Simulation summary

[PBEsol] Nb₂Co₂Cu [P4/mbm]: volume of the unit cell = 136.1 Å³, number of atoms in the cell = 10
[r²SCAN+rVV10] Sr₂Ca [P3̄m1]: volume of the unit cell = 153.9 Å³, number of formula units Z = 1, volume per atom = 51.31 Å³
[HSE06] BaI2O6 [C2/c]: volume of the unit cell = 688.3 Å³, number of atoms in the cell = 36, volume per atom = 19.12 Å³
[r2SCAN] BeSiO3 [R-3c]: volume of the unit cell (hexagonal axes) = 218.4 Å³, number of formula units Z = 6
[r²SCAN+D4] NaV₂O₄ [C2/c]: volume of the unit cell = 323.1 Å³, number of formula units Z = 4
[MACE-MPA-0 (machine-learned potential)] Rb₂BiAsO₆ [Fm3̄m]: volume of the unit cell (40 atoms) = 612.8 Å³
[LDA] zinc telluride: volume of the unit cell (8 atoms) = 213.6 Å³
[WC] CsTlBa2Br6 [R3]: volume of the unit cell (hexagonal axes, 30 atoms) = 1309 Å³
[PBE] Pb₂RuSnO₆ [P4/mmm]: volume of the unit cell (10 atoms) = 133.6 Å³
[r²SCAN+U] TlMn(CO₃)₂ [P1̄]: volume of the unit cell (Z = 1) = 130.2 Å³
[r²SCAN+rVV10] La2Hg3Sn3 [Pmmm]: volume of the unit cell = 210.6 Å³, number of formula units Z = 1
[PET-OMAD-S (machine-learned potential)] RuPdAl2 [Cmmm]: volume of the unit cell = 108.0 Å³, number of atoms in the cell = 8, volume per atom = 13.50 Å³
[PBEsol] Ru₄RhPdAg₆Zn₃Ge₂Si [P4mm]: volume of the unit cell (Z = 1) = 259.2 Å³, volume per atom = 14.40 Å³
[HSE06] CsLuTe₂ [P6₃/mmc]: volume of the unit cell = 307.3 Å³, number of formula units Z = 2, volume per atom = 38.41 Å³
[PBE] lead zirconate titanate 50/50 [Amm2]: volume of the unit cell (20 atoms) = 283.9 Å³
[PET-OMat-S (machine-learned potential)] Mg₃STe₂ [P3̄m1]: volume of the unit cell (Z = 1) = 141.8 Å³
[PBE+D3(BJ)] Sn₂PtS₆ [P3̄m1]: volume of the unit cell (Z = 1) = 187.1 Å³
[r2SCAN] BaTlO₆I [P312]: volume of the unit cell = 150.8 Å³, number of formula units Z = 1
[PBEsol] Zr₂TiNb₆ [Fmmm]: volume of the unit cell = 661.6 Å³, number of atoms in the cell = 36
[PBEsol] rock-salt stannous sulfide [Fm3̄m]: volume of the unit cell = 188.8 Å³, number of formula units Z = 4
[revTPSS] pseudo-hollandite TlCr₅Se₈: volume of the unit cell = 572.9 Å³, number of formula units Z = 2
[r2SCAN] sodium tetraselenophosphate [P4̄2₁c]: volume of the unit cell (Z = 2) = 392.0 Å³
[r2SCAN] strontium molybdate(VI) [R3̄m]: volume of the unit cell (hexagonal axes) = 217.7 Å³, number of atoms in the cell = 18
[PET-OMAD-S (machine-learned potential)] Ta₂MoTiSi₄ [Pmm2]: volume of the unit cell = 120.0 Å³, number of formula units Z = 1
[PBEsol] Ti2Co3Al [Cmmm]: volume of the unit cell = 147.0 Å³, number of atoms in the cell = 12, volume per atom = 12.25 Å³
[PBE+D3(BJ)] ZrPtS₂Se₂ [Pm]: volume of the unit cell = 125.1 Å³, number of formula units Z = 1
[PET-OMat-S (machine-learned potential)] Zr₅AlC₂ [P6̄m2]: volume of the unit cell = 144.6 Å³, number of formula units Z = 1
[LDA] NbPF [P-6m2]: volume of the unit cell = 91.38 Å³, number of formula units Z = 2, volume per atom = 15.23 Å³
[PBE] Au₄Al₅Zn₃ [P4̄2m]: volume of the unit cell (12 atoms) = 224.8 Å³, volume per atom = 18.73 Å³
[r2SCAN] LaCr2P2 [I4/mmm]: volume of the unit cell (Z = 2) = 180.9 Å³
[LDA] dithallium oxide [R3̄m]: volume of the unit cell (hexagonal axes) = 387.7 Å³, number of formula units Z = 6, volume per atom = 21.54 Å³
[PET-OMAD-S (machine-learned potential)] SnGe₂SiO₈ [C2/m]: volume of the unit cell = 231.0 Å³, number of atoms in the cell = 24, volume per atom = 9.626 Å³